[r2SCAN+rVV10] K1 Rb1 S1 (Pnma): lattice vibrational free energy at 50 K = 20 meV/atom, lattice vibrational free energy at 100 K = 13 meV/atom, lattice vibrational free energy at 200 K = -14 meV/atom, lattice vibrational free energy at 298 K = -54 meV/atom, lattice vibrational free energy at 600 K = -218 meV/atom, lattice vibrational free energy at 1000 K = -496 meV/atom
[r2SCAN] Y3O3S (R-3): lattice vibrational free energy at 50 K = 53 meV/atom, lattice vibrational free energy at 100 K = 52 meV/atom, lattice vibrational free energy at 200 K = 42 meV/atom, lattice vibrational free energy at 298 K = 23 meV/atom, lattice vibrational free energy at 600 K = -73 meV/atom, lattice vibrational free energy at 1000 K = -258 meV/atom